monoclinic Bi$_3$Te$_2$Se$_2$ in No. 12; r²SCAN+rVV10; energy above hull (E$_{hull}$) 78 meV per atom; cohesive energy (E$_{coh}$) 2.85 eV atom⁻¹; DOS at E$_F$ 0.38 per eV per atom; bare electronic specific heat coefficient γ 6.23 mJ/(mol K²); mass per unit volume 7.51 g/cc; energy of formation including the spin-orbit interaction -0.225 eV atom⁻¹
La2IrGe3 in P6/mmm; r2SCAN meta-GGA; energy above hull (E$_{hull}$) 0.0 meV per atom; cohesive energy (E$_{coh}$) 5.37 eV atom⁻¹; DOS at E$_F$ 0.45 per eV per atom; bare electronic specific heat coefficient γ 6.36 mJ/(mol K²); mass per unit volume 8.29 g/cc; energy of formation including the spin-orbit interaction -0.933 eV atom⁻¹
rhombohedral KNa$_2$HgF$_6$ in No. 146; r2SCAN meta-GGA; energy above hull (E$_{hull}$) 65 meV per atom; cohesive energy (E$_{coh}$) 3.15 eV atom⁻¹; DOS at E$_F$ 1.00 per eV per atom; bare electronic specific heat coefficient γ 23.5 mJ/(mol K²); mass per unit volume 4.22 g/cc; energy of formation including the spin-orbit interaction -2.282 eV atom⁻¹
monoclinic La$_4$SnPSe$_2$ in No. 10; r²SCAN+rVV10; energy above hull (E$_{hull}$) 44 meV per atom; cohesive energy (E$_{coh}$) 5.50 eV atom⁻¹; DOS at E$_F$ 0.32 per eV per atom; bare electronic specific heat coefficient γ 6.00 mJ/(mol K²); mass per unit volume 5.97 g/cc; energy of formation including the spin-orbit interaction -1.834 eV atom⁻¹
orthorhombic GaSiP$_3$ in No. 62; r2SCAN meta-GGA; energy above hull (E$_{hull}$) 103 meV per atom; cohesive energy (E$_{coh}$) 3.73 eV atom⁻¹; DOS at E$_F$ 0.03 per eV per atom; bare electronic specific heat coefficient γ 0.30 mJ/(mol K²); mass per unit volume 3.47 g/cc
Hf2Fe2Ir2ZnAl in P-4m2; r2SCAN meta-GGA; energy above hull (E$_{hull}$) 146 meV per atom; cohesive energy (E$_{coh}$) 5.71 eV atom⁻¹; DOS at E$_F$ 0.25 per eV per atom; bare electronic specific heat coefficient γ 4.72 mJ/(mol K²); mass per unit volume 13 g/cc; energy of formation including the spin-orbit interaction -0.546 eV atom⁻¹
rhombohedral BaCa$_2$MgZn$_4$ in No. 166; r2SCAN meta-GGA; energy above hull (E$_{hull}$) 126 meV per atom; cohesive energy (E$_{coh}$) 1.86 eV atom⁻¹; DOS at E$_F$ 0.82 per eV per atom; bare electronic specific heat coefficient γ 15.52 mJ/(mol K²); mass per unit volume 3.92 g/cc
hexagonal Y$_3$Mg$_3$Ir$_2$Pt in No. 189; r2SCAN meta-GGA; energy above hull (E$_{hull}$) 0.0 meV per atom; cohesive energy (E$_{coh}$) 4.97 eV atom⁻¹; DOS at E$_F$ 0.59 per eV per atom; bare electronic specific heat coefficient γ 12.42 mJ/(mol K²); mass per unit volume 8.21 g/cc; energy of formation including the spin-orbit interaction -0.793 eV atom⁻¹
monoclinic VFe$_3$As$_4$ in No. 6; r2SCAN meta-GGA; energy above hull (E$_{hull}$) 29 meV per atom; cohesive energy (E$_{coh}$) 3.98 eV atom⁻¹; DOS at E$_F$ 0.15 per eV per atom; bare electronic specific heat coefficient γ 2.72 mJ/(mol K²); mass per unit volume 7.33 g/cc
La2Pd3PtIn2 in P3m1; r2SCAN meta-GGA; energy above hull (E$_{hull}$) 18 meV per atom; cohesive energy (E$_{coh}$) 4.73 eV atom⁻¹; DOS at E$_F$ 0.46 per eV per atom; bare electronic specific heat coefficient γ 8.72 mJ/(mol K²); mass per unit volume 9.60 g/cc; energy of formation including the spin-orbit interaction -0.895 eV atom⁻¹
tetragonal PdPt$_2$Cu in No. 123; r2SCAN meta-GGA; energy above hull (E$_{hull}$) 28 meV per atom; cohesive energy (E$_{coh}$) 4.93 eV atom⁻¹; DOS at E$_F$ 1.39 per eV per atom; bare electronic specific heat coefficient γ 13.16 mJ/(mol K²); mass per unit volume 16.29 g/cc; energy of formation including the spin-orbit interaction -0.090 eV atom⁻¹
monoclinic Ca$_3$Zn$_2$Sn$_7$ in No. 10; r2SCAN meta-GGA; energy above hull (E$_{hull}$) 121 meV per atom; cohesive energy (E$_{coh}$) 2.98 eV atom⁻¹; DOS at E$_F$ 0.35 per eV per atom; bare electronic specific heat coefficient γ 10.0 mJ/(mol K²); mass per unit volume 5.68 g/cc; energy of formation including the spin-orbit interaction -0.311 eV atom⁻¹